First-principles data

formula	space group	functional	remark	magnetic moment [μB/formula unit]
VO5P	P4/nmm	DFT (r2SCAN)	-	0.00
grossite (Al4CaO7)	-	r²SCAN0	-	0.00
Sn3VS4Te4	P3m1	rVV10	another spin order may be lower	1.19
Ni4ScSi3	Cm	DFT (r2SCAN)	-	0.00
CaAu3Ga3	P21/m	DFT (r2SCAN)	-	0.00
SrHF	P42/mmc	DFT (r2SCAN)	-	0.00
BaB2O4	R-3c	r²SCAN+rVV10	-	0.00
Ag2Ni5Na6O10	Cm	PBE+U	another spin order may be lower	8.00
CdMg2Cu2Te4	P-3m1	r²SCAN+rVV10	-	0.00
CoSrO3	P4/mbm	DFT (r2SCAN)	-	3.1
HfZrVTeSe5	P1	HISS	another spin order may be lower	1.52
L12 PtNi3	Pm-3m	optB86b-vdW+SOC	-	2.16
InFe7CN	P4/nmm	hybrid DFT (HSE06)	another spin order may be lower	18.61
Au2TeS	Cm	r²SCAN+D4	-	0.00
Al2Sr3N4	Pnna	r²SCAN+rVV10	-	0.00
InPdEu	Pnma	PBE+U	other calculations of this phase find no net moment	7.13
VMoW2Te8	P3m1	HSEsol	another spin order may be lower	1.00
Co4Ce3CaSi4	P4mm	DFT (r2SCAN)	-	0.27
Ni2SrSi2N	I4/mmm	DFT (r2SCAN)	-	0.00
Mo2S3	P21/m	r²SCANh	-	0.35
OsRe3HfY	P63mc	DFT (r2SCAN)	-	0.00
Am2CuFrS4	Cmcm	r²SCAN+rVV10	-	12.0
HfRhCoGa	F-43m	DFT (PBEsol)	other calculations of this phase find no net moment	0.85
Ba4TiBi4	C2/c	r²SCAN+rVV10	-	0.00
KIrF6	R-3m	DFT (LDA)	another spin order may be lower	1.96
K2MgP2	P-421m	r²SCAN+rVV10	-	0.00
Co2LiO4H	P-3m1	DFT (r2SCAN)	-	0.00
Ni4PtCoPd6	Amm2	hybrid DFT (HSE06)	another spin order may be lower	8.79
CoLi6OF6	I4/mmm	r²SCAN+U	-	0.00
SrBiFeNbO6	R3	MS2	another spin order may be lower	4.0
KBiF6	R-3	DFT (r2SCAN)	-	0.00
KNi10Ge5	P4/m	DFT (r2SCAN)	-	0.00